First-principles data

WTaNbMo₃ (No. 35) by PET-OMat-S (machine-learned potential) → volume of the conventional unit cell 199.1 Å³, number of formula units Z 2
TiTaCo₂Ge₂ (No. 99) by MS-B86bl → volume of the conventional unit cell 83.00 Å³, number of atoms in the cell 6
Eu₂CoRu₃Si₄ (No. 21) by SevenNet-l3i5 (machine-learned potential) → unit cell volume (20 atoms) 343.2 Å³
YZnGa₂Al₄ (No. 123) by DFT (PBEsol) → unit cell volume 146.5 Å³, number of atoms in the cell 8
Zr₅C₃As₂ (No. 166) by DFT (r2SCAN) → volume of the unit cell (hexagonal axes) 473.4 Å³, number of atoms in the cell 30
CaNi(SeO3)2 (P-1) by r2SCAN+U → unit cell volume (20 atoms) 290.8 Å³
BaP (No. 187) by DFT (r2SCAN) → cell volume V 135.3 Å³, number of formula units Z 2
Cr₃O (No. 163) by CHGNet 0.3.0 (machine-learned potential) → unit cell volume 160.7 Å³, number of atoms in the cell 16, volume per atom 10.05 Å³
BaZnNiGa (No. 160) by DFT (PBEsol) → unit cell volume (hexagonal axes) 266.2 Å³, number of atoms in the cell 12
Cu2ZnGeTe2Se2 (P1) by DFT (r2SCAN) → unit-cell volume 195.1 Å³, number of atoms in the cell 8
CdPbHg₄Zn₂Te₈ (No. 8) by DFT (PBEsol) → unit cell volume (Z = 2) 1045 Å³, volume per atom 32.66 Å³
BaTe₃ (No. 113) by HSEsol → unit cell volume 271.1 Å³, number of atoms in the cell 8
Cs₂NaAlH₆ (No. 225) by DFT (r2SCAN) → unit cell volume (40 atoms) 633.0 Å³
alpha-InCl by rVV10 → conventional cell volume (64 atoms) 1895 Å³, volume per atom 29.61 Å³
RuCo2Ni2Si10 (R3m) by PET-OMat-S (machine-learned potential) → unit cell volume (hexagonal axes, 45 atoms) 606.2 Å³, volume per atom 13.47 Å³
TaO₄ (No. 124) by MACE-MPA-0 (machine-learned potential) → unit cell volume 113.1 Å³, number of atoms in the cell 10, volume per atom 11.31 Å³
SrSiP (No. 129) by DFT (r2SCAN) → unit cell volume 153.3 Å³, number of atoms in the cell 6
Hf₄SnC₂P (No. 187) by DFT (r2SCAN) → unit-cell volume 130.2 Å³, number of atoms in the cell 8, volume per atom 16.27 Å³
KAgSe (No. 194) by BEEF-vdW → unit cell volume 176.7 Å³, number of formula units Z 2
antifluorite Rb₂O by DFT (PBEsol) → volume of the unit cell (12 atoms) 299.0 Å³
NaIn₂Cl₃ (No. 65) by r2SCAN+rVV10 → conventional cell volume (12 atoms) 318.8 Å³
Ni₉InSn₂ (No. 123) by MACE-MPA-0 (machine-learned potential) → cell volume 155.4 Å³, number of atoms in the cell 12
La5NiTe2 (Pbam) by DFT (r2SCAN) → volume of the unit cell 494.7 Å³, number of atoms in the cell 16
Ga₃AlN₃Sb (No. 8) by hybrid DFT (HSE06) → volume of the conventional unit cell (Z = 2) 231.6 Å³
BaMoF₆ (No. 148) by PET-OMat-S (machine-learned potential) → unit-cell volume (hexagonal axes, Z = 3) 584.3 Å³, volume per atom 24.35 Å³
Y₃SnN (No. 221) by DFT (r2SCAN) → volume of the unit cell (5 atoms) 110.0 Å³, volume per atom 22.00 Å³
Ta3NbS10 (Cm) by DFT (PBEsol) → conventional cell volume 668.3 Å³, number of atoms in the cell 28
Mg₁₈Hg₁₇BeS₃₆ (No. 5) by DFT (r2SCAN) → unit cell volume 3436 Å³, number of formula units Z 2, volume per atom 23.86 Å³
Ti₂MoN₄ (No. 176) by DFT (r2SCAN) → unit cell volume 436.4 Å³, number of formula units Z 6
RbTi₂(PO₄)₃ (No. 167) by DFT (r2SCAN) → unit cell volume (hexagonal axes) 1421 Å³, number of atoms in the cell 108
Sr₂ZnGa₃ (No. 25) by optB88-vdW → cell volume (Z = 1) 154.5 Å³
HgWO₄ (No. 15) by r2SCAN+D4 → unit cell volume (24 atoms) 324.2 Å³, volume per atom 13.51 Å³